Formula  Space group  Case  Functional  Remark  Result
CrMn2ZnN  P4/mmm  -  r²SCAN  -  N(EF) 0.20 per eV per atom
monoclinic strontium rhodium silicide Sr2Rh2Si  C2/c, no. 15  -  r²SCAN  -  real part of the dielectric constant at a wavelength of 633 nm 0.17; imaginary dielectric function ε2(633 nm) 17
hexagonal Mn-Cu compound MnCu3  P63/mmc, no. 194  -  r²SCAN  -  average Bader charge of Mn 0.71 e; average Bader charge of Cu -0.24 e
tetragonal ordered Hf0.5Zr0.5RuSb  P-4m2, no. 115  -  vdW-DF2  -  atomic volume 23 Å3/atom
trigonal iron cobalt germanide Fe2Co3Ge  P-3m1, no. 164  -1% uniaxial strain along [0001]  MACE-MPA-0 (machine-learned potential)  -  energy relative to the unstrained structure 1.250 meV atom⁻¹; σ_uniaxial (tensile > 0) -3.454 GPa
tetragonal tin antimonide SnSb  I4mm, no. 107  -  r2SCAN+rVV10  -  spectral width of the hyperbolic regime 0.39 eV; average interband dielectric loss factor ε″ over the 800–2500 nm band 14
tetragonal Au-Cu-Zn compound AuCu2Zn  P4/mmm, no. 123  -  PET-OMat-S (machine-learned potential)  -  bulk modulus K 127 GPa
cubic Co-Ga compound Co7Ga  Fm-3m, no. 225  -  r²SCAN  -  D_calc 8.96 g/cc
Pb2O(CO3)  P212121  neutral C vacancy, C-rich  r²SCAN  -  ΔM_tot 0.0 Bohr magnetons
Ba3Bi2O6  I4/mmm  -  r²SCAN  -  optical dielectric constant 5.70; lattice contribution to the static dielectric constant 72.3; RI 2.39; optical anisotropy Δn 0.214; sub-bandgap reflectance 0.168; optical polarizability 31.0 Å³ per formula unit
monoclinic FeO8RbS2  C2/m, no. 12  -  HSE06  -  maximum magnitude of the atomic-sphere moment μ(Fe) 4.09 Bohr magnetons
tetragonal barium cobalt lithium nitride Ba2CoLiN  P4/mmm, no. 123  on the lattice of Ba2CoAgN  PBEsol+DMFT  -  largest long-lived d-shell local moment in the paramagnetic state 0.596 Bohr magnetons; highest instantaneous on-site magnetic moment of the d electrons 1.615 Bohr magnetons; quasi-particle mass in units of the bare band mass 1.571
tetragonal Cs2SSb2Sc2  I4/mmm, no. 139  -  r2SCAN+rVV10  -  elastic stiffness constant C11 94.8 GPa; elastic stiffness constant C12 22.2 GPa; elastic stiffness constant C13 7.3 GPa; elastic stiffness constant C33 37.0 GPa; elastic stiffness constant C44 6.1 GPa; elastic stiffness constant C66 35.2 GPa
rhombohedral CaMnO6Si2  R-3, no. 148  -3% uniaxial strain along [11-20]  LC-ωPBE  -  net magnetization 0.5 Bohr magnetons per atom
Ti3Pt5 on Si(110)  -  -  r²SCAN  -  interface energy 0.46 J/m2
orthorhombic thallium silver sulfide TlAgS  Pnma, no. 62  hole-type charge carriers  r2SCAN + SOC  The undoped crystal's own electrons and holes change the coefficient by 10 μV/K or more up to 10¹⁸ per cm³ at 600 K and up to 10¹⁹ at 900 K, and the second set's often at heavier doping and lower temperature too. Those values, of which some even have their sign reversed, hang on the gap, and on giving electrons and holes the same relaxation time. r2SCAN usually makes a gap too narrow. HSE06 gives these bands a gap of 0.98 eV  Seebeck coefficient (1e+18 cm⁻³ doping, 600 K) 493 μV K⁻¹; Seebeck coefficient (1e+19 cm⁻³ doping, 600 K) 406 μV K⁻¹; Seebeck coefficient (1e+20 cm⁻³ doping, 600 K) 222 μV K⁻¹; Seebeck coefficient (1e+21 cm⁻³ doping, 600 K) 91 μV K⁻¹
iron rhodium germanide FeRh2Ge  -  slab cut parallel to the (100) plane, about 8 Å thick (on the ordered crystal's own axes)  PBEsol  -  E_vac − EF 4.8 eV
monoclinic sodium barium rhenium nitride NaBa2ReN4  P21/m, no. 11  -  r²SCAN  -  5p orbital population per Ba atom (occupied states) 6.0; centroid of the occupied Ba 5p PDOS (E_VBM = 0) -11.60 eV; 5d orbital population per Re atom (occupied states) 4.5; centroid of the occupied Re 5d PDOS (E_VBM = 0) -3.69 eV; 2p orbital population per N atom (occupied states) 4.3; centroid of the occupied N 2p PDOS (E_VBM = 0) -1.75 eV
monoclinic CrFO4Y  C2/m, no. 12  -  r2SCAN shifted to the HSE06 gap  -  lowest photon energy with direct absorption coefficient α_dir ≥ 1 μm⁻¹ 4.01 eV; calculated absorption onset relative to the band gap 0.22 eV; lowest photon energy with direct absorption coefficient α_dir ≥ 10 μm⁻¹ 4.13 eV; linear absorption coefficient (direct transitions, 589 nm) 0.00 per μm; ideal solar cell efficiency for a 0.5 μm thick absorber with direct absorption only 0.0 %
C8H12O4S  P21  -  r2SCAN+rVV10  -  average Bader charge of C 0.48 e; average Bader charge of H 0.06 e; average Bader charge of O -1.14 e; average Bader charge of S 0.02 e
trigonal C4SiTaTi2  P3m1, no. 156  -  AM05  doubtful: it includes the strain energy of another functional's geometry  E_f -0.1 eV per atom
triclinic Cl8H2NaNp  P-1, no. 2  -  r2SCAN+rVV10  -  electron DOS effective mass 7.0 m₀; NC (300 K) 4.7e+20 cm⁻³; splitting between the lowest CB and the next like-spin CB 0.02 eV; energy separation to the opposite-spin conduction band minimum 0.70 eV; hole effective mass 12 m₀; density of states effective mass of holes 6.9 m₀
Y3Lu3Zn2N2  R-3m  -  r²SCAN  -  E_f -0.9 eV per atom
cubic CuSeTe  P213, no. 198  -  r²SCAN  metallic, and in good metals electrons carry most of the heat  bulk/shear modulus ratio 2.70; compressional wave velocity 3.67 km s⁻¹; speed of sound (transverse waves) 1.83 km s⁻¹; average speed of sound 2.05 km s⁻¹; Debye temperature TD 219 K; κph,min 0.52 W/m·K